First-principles data

compound & space group & system & method & n-type Seebeck coefficient S (10¹⁹ cm⁻³, 600 K, AMSET) [μV/K] & AMSET power factor at 600 K and optimal electron doping [μW/(cm K²)] & AMSET-calculated best-axis power factor (PF) at 600 K, maximized over electron concentration [μW/(cm K²)] & n-type power factor anisotropy at 600 K (AMSET, best-axis peak over worst-axis value at the same doping) & peak n-type ZT at 600 K with an assumed lattice thermal conductivity \\
\hline
MgP₂Zn₂ & #164 & temperature: 600, bands: hse06, carriers: electrons, doping: 19 & AMSET without the carriers' screening of phonons (r²SCAN's bands fitted to HSE06's, with spin-orbit coupling) & -344 & 27.7 & 35.1 & 2.6 & 0.90 \\